Calculated properties

1. MgIrAgAl (F-43m): MACE-MPA-0 (machine-learned potential) volume of the conventional unit cell 247.8 Å³, number of formula units Z 4
2. omega-Zr (P6/mmm): HSEsol volume of the conventional unit cell (3 atoms) 67.42 Å³
3. Mo2Sb2O11 (P-1): DFT-r2SCAN volume of the conventional unit cell 360.0 Å³, number of formula units Z 2
4. GePb3SiC4Sn (P1): DFT-HSE06 volume of the conventional unit cell (10 atoms) 177.1 Å³
5. Sc2Ag3Sn3 (Pmmm): DFT-r2SCAN volume of the conventional unit cell (8 atoms) 165.4 Å³
6. La2B (R-3m): DFT-PBEsol volume of the conventional unit cell (hexagonal axes) 250.0 Å³, number of atoms in the cell 9, volume per atom 27.77 Å³
7. Cd3ZnSe4 (P-43m): Stillinger-Weber (force field) volume of the conventional unit cell 211.2 Å³, number of atoms in the cell 8
8. Co2NiAl (P4/mmm): DFT-r2SCAN volume of the conventional unit cell 45.02 Å³, number of formula units Z 1